Simulation summary

Formula	Space group	System	Theory	Remark	Result	experiment
Pr$_5$Co$_{19}$B$_6$	#191	-	r2SCAN	-	theoretical density 8.30 g/cm^3; energy relative to competing phases 90 meV/atom; electronic density of states at the Fermi level N(E$_F$) 0.54 per eV per atom	-
Y3Hf2N5	P63/mmc	-	r2SCAN	-	theoretical density 8.60 g/cm^3; energy relative to competing phases 117 meV/atom; cohesive energy E$_c$ 6.76 eV atom⁻¹; electronic density of states at the Fermi level N(E$_F$) 0.26 per eV per atom	-
RuSi$_2$O$_6$	#14	-	r2SCAN	-	theoretical density 3.78 g/cm^3; energy relative to competing phases 97 meV/atom; cohesive energy E$_c$ 5.95 eV atom⁻¹; electronic density of states at the Fermi level N(E$_F$) 0.15 per eV per atom	-
Hg$_2$TiTe$_4$	#82	-	r2SCAN+rVV10	-	theoretical density 6.83 g/cm^3; energy relative to competing phases 143 meV/atom; cohesive energy E$_c$ 2.65 eV atom⁻¹	-
Mg$_2$InC	#11	-	r2SCAN	-	theoretical density 3.61 g/cm^3; energy relative to competing phases 53 meV/atom; cohesive energy E$_c$ 3.40 eV atom⁻¹; electronic density of states at the Fermi level N(E$_F$) 0.31 per eV per atom	-
a-Hf$_{20}$Al$_{10.9}$Ti$_{2.1}$Zr$_{2.1}$O$_{64.9}$	-	-	r2SCAN+rVV10	a learned potential made the glass	mass per unit volume 7.28 g/cm^3	-
Sc$_2$Hf$_3$N$_4$	#164	-	PBEsol	-	theoretical density 10.04 g/cm^3; energy relative to competing phases 16 meV/atom; electronic density of states at the Fermi level N(E$_F$) 0.44 per eV per atom	-
Zr$_3$GeO$_8$	#121	-	r2SCAN	-	theoretical density 5.96 g/cm^3; energy relative to competing phases 2 meV/atom; cohesive energy E$_c$ 6.89 eV atom⁻¹	-
Hf$_2$ZrTi$_3$Ge$_2$Si	#38	-	r2SCAN	-	theoretical density 8.017 g/cm^3; mean distance to the closest neighbouring atom 2.664 angstrom; a-axis length 3.713 angstrom; unit-cell edge length b 12.17 angstrom; unit-cell parameter c 7.013 angstrom; average Hf-site bond length (11 nearest neighbors) 2.970 angstrom	-
a-GeTeSe (atomic ratio Ge:Te:Se = 26:36:38)	-	-	r2SCAN+rVV10	a learned potential made the glass	mass per unit volume 4.77 g/cm^3	-
Ba$_2$Y$_2$O$_5$	#55	-	r2SCAN	-	theoretical density 5.47 g/cm^3; energy relative to competing phases 51 meV/atom; cohesive energy E$_c$ 6.30 eV atom⁻¹	-
MgTe	F-43m	-1% uniaxial strain along [110]	r2SCAN	-	theoretical density 3.755 g/cm^3; mean distance to the closest neighbouring atom 2.792 angstrom; minimum distance from Te to its nearest neighbors 2.792 angstrom; distance from Te to its farthest first-shell neighbor 2.797 angstrom; average lateral strain 0.325 %	unstrained MgTe (wurtzite, P63mc): density = 3.85 g/cm³